Simulation summary

Q: What does r2SCAN+U give for clinopyroxene CaMnGe₂O₆?
A: The mean on site force constant (Ca) is 116 N/m, the mean on site force constant (Mn) is 148 N/m, the mean on site force constant (Ge) is 571 N/m and the mean on site force constant (O) is 246 N/m.

Task: estimate the DFT (r2SCAN) result for KTaF₆ in P4₂/mcm, tetragonal.
Answer: calculated least direct gap 7.12 eV and calculated band gap with spin-orbit coupling 6.96 eV

Q: What does DFT (r2SCAN) give for ScRuIrGa in Pmmm, orthorhombic?
A: The shear modulus is 86.6 GPa, the Young's modulus is 227 GPa, the Poisson ratio is 0.31, the density is 11.4 g/cm³, the hydrostatic bulk modulus is 198 GPa and the universal anisotropy index is 0.14.

Task: estimate the revPBE+D3 result for CsSCN in Pnma, orthorhombic.
Answer: elastic constant C33 22.6 GPa, elastic constant C44 0.8 GPa and elastic constant C66 2.5 GPa

Task: estimate the DFT (r2SCAN) result for NaHgGaF6 in P-31c.
Answer: electron density of states mass 0.65 m_e, effective density of conduction states at 300 K 1.3e+19 per cm³, distance to the next conduction band 0.86 eV, hole mass 18 m_e, hole density of states mass 26 m_e and effective density of valence states at 300 K 3.3e+21 per cm³

Q: What does DFT (r2SCAN) give for HfMoSb₄ in Cm, monoclinic?
A: The volume is 23.1 Å³/atom.

Task: estimate the r2SCAN+U result for Ba₃MnRu₂O₉ in P3̄m1, trigonal.
Answer: calculated band gap 1.14 eV

Q: What does DFT (r2SCAN) give for Li₃₁Zr₁₆N₃₁ in Cm, monoclinic?
A: The shear modulus is 113 GPa and the Young's modulus is 267 GPa.

Task: estimate the hybrid DFT (HSE06) result for LiPbP in P4/nmm, tetragonal.
Answer: calculated band gap 0.54 eV

Q: What does DFT (PBEsol) give for rhombohedral BiFeO₃ in R3c, rhombohedral (-3% biaxial strain in the (0001) plane)?
A: The lowest optical phonon at the zone centre (negative if imaginary) is 98.64 cm⁻¹.

Task: estimate the DFT (r2SCAN) result for Ta₄Ni₂N in Fd3̄m, cubic.
Answer: states at the Fermi level 0.62 per eV per atom

Task: estimate the hybrid DFT (HSE06) result for a (101̄0)-oriented LaCoSeO₆ surface in P312, trigonal (top layer Co, then 2 O, from the bulk band edges).
Answer: surface ionization energy 7.56 eV

Q: What does DFT (r2SCAN) give for Ba2LuSbO6 in Fm-3m?
A: The mean on site force constant (Ba) is 98 N/m, the mean on site force constant (Lu) is 265 N/m, the mean on site force constant (Sb) is 582 N/m and the mean on site force constant (O) is 178 N/m.

Q: What does DFT (r2SCAN) give for Hf₂NiSi in P2₁/m, monoclinic?
A: The elastic constant (C46) is 8.6 GPa.

Task: estimate the r2SCAN+rVV10 result for C₁₂H₁₁N₃O₇ in P1̄, triclinic.
Answer: electron density of states mass 8.5 m_e, effective density of conduction states at 300 K 6.2e+20 per cm³, distance to the next conduction band 0.06 eV, hole mass 16 m_e, hole density of states mass 8.4 m_e and effective density of valence states at 300 K 6.1e+20 per cm³

Q: What does DFT (PBEsol) give for LaCrCl₃F₃ in Fmm2, orthorhombic?
A: The magnetic moment is 0.38 μB/atom.

Task: estimate the DFT (r2SCAN) result for Ta₅Ga in Cmmm, orthorhombic (remark: metallic, and in good metals electrons carry most of the heat).
Answer: bulk over shear modulus 2.98, longitudinal sound speed 4.26 km/s, transverse sound speed 2.05 km/s, mean sound speed 2.31 km/s, Debye temperature 265 K and minimum lattice thermal conductivity 0.69 W/(m K)

Task: estimate the r2SCAN+rVV10 with HSE06 band edges result for a substitutional O impurity at the P site in MgHgSn₂P₄ in I4̄, tetragonal.
Answer: unpaired electrons (charge +1) 0.00, unpaired electrons (charge 0) 1 and unpaired electrons (charge -1) 0.00

Task: estimate the r2SCAN+rVV10 with HSE06 band edges result for a substitutional Al impurity at the Mg site in MgHgCd₂Se₄ in I4̄2m, tetragonal (in the growth that favours it most).
Answer: formation energy with Fermi level in mid gap -0.35 eV

Q: What does hybrid DFT (HSE06) give for Ag5PtCl12 in P-1?
A: The sizes of the largest moments within atomic spheres (Ag) is 0.40 μB and the sizes of the largest moments within atomic spheres (Cl) is 0.25 μB.

Task: estimate the DFT (r2SCAN) result for Co₃Ni₂Pt in C2, monoclinic.
Answer: calculated band gap 0.00 eV

Q: What does hybrid DFT (HSE06) give for ScPtPd2 in P4/mmm (at 15 GPa)?
A: The density of states within about 0.2 eV of the Fermi level is 0.432 states/eV per atom and the mean Fermi velocity is 5.517 10⁵ m/s.

Q: What does BEEF-vdW give for Ca4SeSF4 in Cmmm?
A: The volume is 18.0 Å³/atom.

Q: What does DFT (r2SCAN) give for Cu₃Te₂Se in Imm2, orthorhombic?
A: The plasma frequency is 4.85 eV, the rms Fermi velocity is 5.41 ×10⁵ m/s, the resistivity times mean free path is 12.1 ×10⁻¹⁶ Ω m², the lowest plasma frequency is 4.11 eV, the highest plasma frequency is 5.44 eV and the resistivity times mean free path along best axis is 9.61 ×10⁻¹⁶ Ω m².

Task: estimate the r2SCAN+rVV10 with HSE06 band edges result for a substitutional N impurity at the Te site in Mg₂TeSe in Cm, monoclinic (site 2a at 0.67 0 0.53, in the growth that favours it most) (remark: further charges may be stable).
Answer: formation energy with Fermi level in mid gap 1.51 eV

Task: estimate the DFT (r2SCAN) result for La₄Pd₃Au in Pmm2, orthorhombic.
Answer: bulk modulus 70 GPa

Q: What does DFT (r2SCAN) give for HfFe₄Rh in F4̄3m, cubic?
A: The volume is 13.5 Å³/atom.

Task: estimate the DFT (r2SCAN) result for V2Ni5Ru in Pbam.
Answer: resistivity times mean free path along worst axis 29.6 ×10⁻¹⁶ Ω m²

Q: What does DFT (r2SCAN) give for TaFe₂Al₅ in I4/mmm, tetragonal?
A: The volume is 14.1 Å³/atom.

Task: estimate the hybrid DFT (HSE06) result for C₄H₃Cl₂NS in P2₁/c, monoclinic.
Answer: calculated band gap 4.11 eV

Task: estimate the hybrid DFT (HSE06) result for MgAuZn2Se4 in I-42m (remark: without LO-TO splitting).
Answer: highest zone-center phonon 277 cm-1

Task: estimate the r2SCAN+U+rVV10 and HSE06 result for Fe(NH₃)₂C₂O₄ in C2/c, monoclinic.
Answer: highest polar longitudinal frequency 3493 cm-1